- monoclinic BaAl2As2 (space group P2_1/c, #14): DFT (r2SCAN) cell volume V (Z = 4) 526.8 Å³
- triclinic CsTaB2O6 (space group P-1, #2): DFT (r2SCAN) cell volume V (20 atoms) 287.4 Å³